HfTiFe4 [F-43m] by r²SCAN → real part ε_1 of the complex permittivity for 633 nm light -1.6, imaginary permittivity ε″ at 633 nm 33
HfNb2Mo5 [I4/mmm] by HSE → density of electronic states g(E) within roughly 0.2 eV on either side of the Fermi level 0.622 states/eV per atom